| compound | functional | remark | volumetric change from elements to compound [%] | formation enthalpy [eV/atom] | reaction energy for formation from competing phases [eV/atom] |
|---|---|---|---|---|---|
| AgIn2 with Co on 2 of 8 Ag sites and Bi on 2 of 16 In sites | r²SCAN | it fails the test of stability | -6.66 | 0.0160 | 0.053 |